Computed values

We ran r2SCAN+rVV10 with HSE06 band edges on Pnma MoO3(100) on P42/nmc ZrO2(100) and found that its ΔE_v (MoO3 relative to ZrO2) is -1.88 eV and its ΔE_c (MoO3 relative to ZrO2) is -4.37 eV. When the P63/mmc WSe2(0001)/P-4m2 AlGaAs2(112) [zincblende (110)] heterojunction is calculated with r2SCAN+rVV10 with HSE06 band edges, the ΔE_v (WSe2 relative to AlGaAs2) is 0.419 eV and the ΔE_c (WSe2 relative to AlGaAs2) is 0.0848 eV. We ran r2SCAN+rVV10 with HSE06 band edges on I222 Ag2BaSnS4(001) on Fm-3m NaF(100) and found that its ΔE_v (Ag2BaSnS4 relative to NaF) is 3.39 eV and its ΔE_c (Ag2BaSnS4 relative to NaF) is -4.13 eV. When the I41/a SrWO4(001)/Pa-3 FeS2(100) heterojunction is calculated with r2SCAN+rVV10 with HSE06 band edges, the ΔE_v (SrWO4 relative to FeS2) is -2.61 eV and the ΔE_c (SrWO4 relative to FeS2) is 1.10 eV. We ran r2SCAN+rVV10 with HSE06 band edges on I4mm BaSrTi2O6(100) [perovskite (110)] on F-43m AlSb(110) and found that its ΔE_v (BaSrTi2O6 relative to AlSb) is -3.08 eV and its ΔE_c (BaSrTi2O6 relative to AlSb) is -1.33 eV. When the Fm-3m PbSe(110)/R-3c LaAlO3(11-20) heterojunction is calculated with r2SCAN+rVV10 with HSE06 band edges, the ΔE_v (PbSe relative to LaAlO3) is 2.67 eV. When the P63/mmc MoS2(0001)/F-43m ZnTe(110) heterojunction, coincidence cell 3 is calculated with r2SCAN+rVV10 with HSE06 band edges, the ΔE_v (MoS2 relative to ZnTe) is -0.218 eV and the ΔE_c (MoS2 relative to ZnTe) is -0.805 eV. When F-43m BeTe(110) on P-4m2 Si3Ge(112) [diamond structure (110)] is calculated with r2SCAN+rVV10 with HSE06 band edges (remark: not checked against measurements), the ΔE_v (BeTe relative to Si3Ge) is -0.60 eV and the ΔE_c (BeTe relative to Si3Ge) is 0.96 eV. When C2/c Li3TaO4(001) on F-43m CdS(100) is calculated with r2SCAN+rVV10 with HSE06 band edges, the ΔE_v (Li3TaO4 relative to CdS) is -1.39 eV and the ΔE_c (Li3TaO4 relative to CdS) is 2.66 eV. When the I41/amd Mg2NF(101)/I-42d MgGeAs2(110) heterojunction, coincidence cell 2 is calculated with r2SCAN+rVV10 with HSE06 band edges, the ΔE_v (Mg2NF relative to MgGeAs2) is -1.81 eV and the ΔE_c (Mg2NF relative to MgGeAs2) is 0.353 eV. We ran r2SCAN+rVV10 with HSE06 band edges on the Fm-3m BaO(100)/Fm-3m SrSe(100) heterojunction and found that its ΔE_v (BaO relative to SrSe) is -0.623 eV and its ΔE_c (BaO relative to SrSe) is -0.337 eV. We ran r2SCAN+rVV10 with HSE06 band edges on the I4/mmm Bi2O2Se(103)/Fm-3m PbS(110) heterojunction and found that its ΔE_v (Bi2O2Se relative to PbS) is -0.984 eV and its ΔE_c (Bi2O2Se relative to PbS) is -0.479 eV.